DFT results

Calculations on Li2 S3 Se1 Ta2 (No. 156) with optB88-vdW (remark: doubtful: it includes the strain energy of another functional's geometry) yield a formation energy of -1.4 eV per atom.
Calculations on Hf2NiGa (P4/mmm) with MACE-MPA-0 (machine-learned potential) yield a lowest optical phonon at the zone centre (negative if imaginary) of 71.63 cm⁻¹.
With DFT-r2SCAN, we obtain for Na4 O4 Pb1 (No. 2) an electrons per atom (filled shells, Pb 6s) of 1.1, a band centre from the valence band top (filled shells, Pb 6s) of -6.80 eV, an electrons per atom (filled shells, Pb 6p) of 1.1, a band centre from the valence band top (filled shells, Pb 6p) of -2.12 eV, an electrons per atom (filled shells, O 2p) of 5.1 and a band centre from the valence band top (filled shells, O 2p) of -0.88 eV.
With HSE06 with spin–orbit coupling, we obtain for conduction electrons in Ba1 Sb3 (No. 12) a Seebeck coefficient at 900 K (doping 1e+18 per cm³) of -5 μV/K, a Seebeck coefficient at 900 K (doping 1e+19 per cm³) of -6 μV/K, a Seebeck coefficient at 900 K (doping 1e+20 per cm³) of -13 μV/K and a Seebeck coefficient at 900 K (doping 1e+21 per cm³) of -66 μV/K.
Calculations on Ni3 S4 V1 (No. 215) with DFT-r2SCAN yield an absorption of a small sphere in water (400 to 700 nm) of 15 μm²/μm³ and an absorption of a small sphere in water (700 to 1350 nm) of 7.7 μm²/μm³.
Calculations on O6 Pd1 Y2 Zn1 (No. 14) with DFT-r2SCAN yield a mean Bader basin volume (Y) of 12.1 Å³, a mean Bader basin volume (Zn) of 8.2 Å³, a mean Bader basin volume (Pd) of 10.7 Å³ and a mean Bader basin volume (O) of 11.9 Å³.
Calculations on Ag2 Be1 Ge1 Te4 (No. 82) with r²SCAN+rVV10 yield a bulk modulus of 51 GPa.
Calculations on Bi1 O6 Pb2 Sc1 (No. 225) with DFT-r2SCAN yield a mean electron effective mass of 0.44 electron masses.